DFT results

At the r²SCAN level, Mg5YCa2 [No. 139] shows an interband ε2 (3 eV) of 8.0 and an interband ε2 (5 eV) of 3.0.
At the r²SCAN level, Bi4InPd15 [No. 123] shows a reflectance (450 nm) of 64 %, a reflectance (550 nm) of 66 %, a reflectance (633 nm) of 67 % and a reflectance (650 nm) of 67 %.
According to HSE06 with spin–orbit coupling, InAs0.125P0.875/InAs0.3125P0.6875 on a (001) InP substrate has an electron barrier from the first layer into the second of -0.089 eV, a hole barrier from the first layer into the second of -0.125 eV, a computed first layer's gap of 1.234 eV and a computed second layer's gap of 1.020 eV.
At the r²SCAN level, FeTlC3O4N [No. 198] shows a bulk over shear modulus of 2.67, a longitudinal sound speed of 2.23 km/s, a transverse sound speed of 1.11 km/s, a mean sound speed of 1.25 km/s, a Debye temperature of 144 K and a minimum lattice thermal conductivity of 0.37 W/(m K).
At the HSE06 level, a Zr(Sm) center in SmSeO3Cl [No. 62] (remark: 4f levels left out) shows a transition level above valence band (+1/-1) of 3.89 eV and a transition level below conduction band (+1/-1) of 2.15 eV.
At the r²SCAN level, IrMn2 [No. 63] shows a formation energy of -0.41 eV/atom.
At the r²SCAN level, the (010) face of beta-lithium gallium oxide (terminated by LiGaO2 over LiGaO2) shows a filled surface states above valence top of 0.45 eV and a tensile surface stress averaged over directions of -0.6 N/m.
According to r²SCAN with spin–orbit coupling, Cr2PdSe4 [No. 227] has an orbital moments (spins along a, Pd) of 0.044 μB, an orbital moments (spins along a, Cr) of -0.006 μB and an orbital moments (spins along a, Se) of 0.003 μB.
According to r²SCAN, Nb3AuC2 [P63/mmc] has a plasma frequency of 3.67 eV, a rms Fermi velocity of 4.18 ×10⁵ m/s, a resistivity times mean free path of 16.0 ×10⁻¹⁶ Ω m², a lowest plasma frequency of 3.54 eV, a highest plasma frequency of 3.73 eV and a resistivity times mean free path along best axis of 15.3 ×10⁻¹⁶ Ω m².
At the r²SCAN level, AlZrHf [No. 194] shows a formation energy of -0.34 eV/atom.
At the r²SCAN+rVV10 level, the (001) surface of C16H12CdN10S2 [P-1] (ending in H over CH, H, half a plane of C, half a plane of C, N, C and C, from the bulk band edges) shows a surface ionization energy of 5.01 eV.
According to r²SCAN+U+rVV10, Sr8Y4CuW3O24 [I4/mmm] has a net magnetic moment of 0.00 μB/atom.